DFT results

trigonal Cu2GaInO4 (P-3m1, no. 164) by PBEsol => unit-cell volume 98.41 Å³, number of formula units Z 1
rock-salt lanthanum monotelluride (Fm-3m, no. 225) by rVV10 => unit cell volume (8 atoms) 280.1 Å³, volume per atom 35.01 Å³
tetragonal Cd5S4Se (I-4, no. 82) by Stillinger-Weber (force field) => unit cell volume 507.7 Å³, number of formula units Z 2, volume per atom 25.38 Å³
Sr5Nb4O15 (P-3c1) by revPBE+D3 => unit cell volume (48 atoms) 640.8 Å³
trigonal Mg2Na14S9 (P-3, no. 147) by r²SCAN => unit cell volume 591.0 Å³, number of formula units Z 1
orthorhombic Ag3AuLa2 (Pmm2, no. 25) by PET-OMat-S (machine-learned potential) => unit cell volume (Z = 1) 149.6 Å³
hexagonal Ge2Mn3Sn (P6/mmm, no. 191) by r²SCAN => volume of the conventional unit cell (Z = 1) 102.5 Å³
orthorhombic RhTi (Cmmm, no. 65) by optB88-vdW => unit-cell volume 119.0 Å³, number of atoms in the cell 8, volume per atom 14.87 Å³
tetragonal Co2Fe (P4/mmm, no. 123) by r²SCAN => cell volume V (6 atoms) 67.26 Å³, volume per atom 11.21 Å³
trigonal Ag4Li2Te3 (P-3m1, no. 164) by r2SCAN+D4 => cell volume (9 atoms) 216.9 Å³, volume per atom 24.10 Å³
tetragonal Cd2SSe (P-4m2, no. 115) by r²SCAN => conventional cell volume 108.8 Å³, number of formula units Z 1
Hf3Ti2Zn3 (Immm) by r²SCAN => unit cell volume (16 atoms) 283.8 Å³